First-principles data

compound & symmetry & system & functional & result \\
\hline
ordered ScMn2Si0.5Ge0.5C & No. 38 & - & r²SCAN & density 5.519 g/cm³; mean distance to the nearest neighbour 2.054 Å; lattice constant a 6.979 Å; lattice constant b 3.539 Å; lattice constant c 10.58 Å; mean distance from the Mn site to its first shell of neighbours 1.799 Å \\
ScMg2BiO6 & No. 146 & hole carriers & r2SCAN with spin–orbit coupling & Seebeck coefficient at 900 K (doping 1e+18 per cm³) 908 μV/K; Seebeck coefficient at 900 K (doping 1e+19 per cm³) 710 μV/K; Seebeck coefficient at 900 K (doping 1e+20 per cm³) 511 μV/K; Seebeck coefficient at 900 K (doping 1e+21 per cm³) 313 μV/K \\